First-principles data

Crystal; Space group; System; Method; Remark; Result
KBiP2S6; P21, no. 4; -; r2SCAN; -; "magnitude of the Bi quadrupole coupling constant 127 MHz; highest Bi NQR frequency 20.5 MHz"
YScO3(001) (Pnma) on top of K2Te(110) (Fm-3m); -; -; r2SCAN+rVV10 with HSE06 band edges; -; "VBO (YScO3 relative to K2Te) -1.37 eV; CBO (YScO3 relative to K2Te) 2.16 eV"
PdAuZnAl; F-43m, no. 216; -; r2SCAN; -; "mean net atomic charge of Pd from Bader analysis -0.96 e; mean net atomic charge of Au from Bader analysis -1.42 e; mean net atomic charge of Zn from Bader analysis 0.54 e; mean net atomic charge of Al from Bader analysis 1.84 e"
Sr6Rh5O15; R32; (10-11) surface, ending in half a plane of O over O, from the bulk band edges; r2SCAN; -; surface ionization potential 4.8 eV
SrCa3Au; Cm, no. 8; -; r2SCAN; -; total magnetic moment per atom 0.0 Bohr magnetons per atom
Hf2NiSi2; P4/mbm, no. 127; -; r2SCAN; -; "density of states at the Fermi level with spin-orbit coupling 0.36 per eV per atom; E_coh (SOC) 5.97 eV per atom"
MgO; Fm-3m; vacancy of Mg next to a vacancy of Mg; HSE06; "v_Mg–v_Mg(0) can rearrange into a lower defect; the host may rearrange around v_Mg–v_Mg(0)"; "metastable (-1/0) CTL above the VBM 1.21 eV; metastable (-1/0) CTL below the CBM 5.33 eV"
CuAl3As2Se2; P-4m2, no. 115; -; r2SCAN shifted to the HSE06 gap; -; "zero-frequency electronic refractive index 2.66; clamped-ion dielectric permittivity ε(∞) 7.06; n at 589 nm 2.91; double refraction at long wavelengths 0.039; refractive-index anisotropy at 589 nm 0.012; direct absorption onset at α = 1 μm⁻¹ 2.24 eV"
C18H17ClO2S; P-1, no. 2; -; r2SCAN+rVV10; -; "V_zz(S) -19.3 ×10²¹ V/m²; asymmetry parameter η of the S EFG tensor 0.14; magnitude of the S quadrupole coupling constant 32.5 MHz; highest S NQR frequency 16.3 MHz; V_zz(Cl) 34.6 ×10²¹ V/m²; asymmetry parameter η of the Cl EFG tensor 0.14"
YPt3Si; P4mm, no. 99; -; r2SCAN; -; "Y 4d orbital occupancy per atom 2.0; centre of gravity of the occupied Y 4d states with respect to the Fermi energy -3.32 eV; Pt 5d orbital occupancy per atom 9.0; centre of gravity of the occupied Pt 5d states with respect to the Fermi energy -3.90 eV; Si 3p orbital occupancy per atom 2.8; centre of gravity of the occupied Si 3p states with respect to the Fermi energy -4.84 eV"
Au3GaAl2; P21/m, no. 11; -; r2SCAN; -; total magnetic moment per atom 0.0 Bohr magnetons per atom
1L-HfSSe/1L-HfS2; -; -; HSE06 with r2SCAN's spin-orbit shift; -; "theoretical bandgap of HfS2 2.01 eV; theoretical bandgap of HfSSe 1.41 eV"
C15H15BrN2O3; P-1; -; r2SCAN+rVV10; -; ΔE_f -0.2 eV per atom
BaAg4Zn2; I4/mmm; -; r2SCAN; -; "shortest Zn–Zn distance 2.73 Å; shortest Ag–Ag distance 2.80 Å; Ba–Ag nearest-neighbor distance 3.12 Å"
SmRh3C; Pm-3m, no. 221; -; r2SCAN; -; "intraband plasma frequency Ω_p 2.5 eV; rms Fermi velocity 0.53 ×10⁶ m/s; sum of the spin-up and spin-down DOS at the Fermi energy 0.12 per eV per atom; λ 0.19; transport electron-phonon coupling constant 0.14; phonon energy ħω where cumulative λ_tr(ω) reaches λ_tr/2 16 meV"
MgCr2Sb2(PO4)4; P-1, no. 2; -; r2SCAN+U and HSE06; -; ε_s 12
CdGe2Se; Pmm2, no. 25; -; HSE06; -; ΔE_f -0.3 eV per atom
Cs2BaTa2O7; I4/mmm, no. 139; -; r2SCAN shifted to the HSE06 gap; -; "direct absorption onset at α = 1 μm⁻¹ 4.65 eV; theoretical optical absorption onset relative to E_g 1.09 eV; direct absorption onset at α = 10 μm⁻¹ 5.17 eV; direct optical absorption coefficient α at λ = 589 nm 0.00 per μm; ideal solar cell efficiency for a 0.5 μm thick absorber with direct absorption only 0.0 %"
monoclinic ZrO2; -; Sc(Zr)–Va(O) complex; r2SCAN; -; "lowest energy found relative to the nearest-neighbour configuration for defects 4.91 Å apart in charge state +1 0.46 eV; lowest energy found relative to the nearest-neighbour configuration for defects 5.02 Å apart in charge state +1 0.49 eV"
eta-AuSn4; Ccce, no. 68; uniaxial [001] strain of +1.6%; MACE-MPA-0 (machine-learned potential); without LO-TO splitting; highest Γ-point phonon frequency 121 cm^-1
K5LiSbAs; R3m, no. 160; -; PET-OMat-S (machine-learned potential); -; mean atomic volume 36 A^3/atom
RbGdS2; R-3m, no. 166; (10-11)-oriented surface, terminated by a half-occupied layer of Rb over S, from the bulk band edges; r2SCAN+rVV10; -; surface electron affinity 1.9 eV
CaSi2O5; P-1, no. 2; point defect Ca(i); r2SCAN with HSE06 band edges; further charges may be stable; "ZPL energy for hole capture by the +1 charge state 4.81 eV; lattice relaxation energy for hole capture by the +1 charge state 1.83 eV; average phonon energy for hole capture in charge state +1 79 meV; lower-bound Huang-Rhys factor for capture of a hole by the defect with charge +1 23.2; classical activation energy for non-radiative capture of a hole by the defect with charge +1 1.21 eV; peak photon energy emitted if hole capture by the +1 charge state is radiative 2.98 eV"
sodalite-type Mg4P6N12S; -; point defect Tb(Mg), in the growth environment that most promotes this defect; r2SCAN with HSE06 band edges; -; "E_form at the VBM (q = +1) -2.07 eV; E_form at the VBM (q = 0) 3.20 eV; E_form at the VBM (q = -2) 14.73 eV; E_form at the VBM (q = -3) 19.51 eV"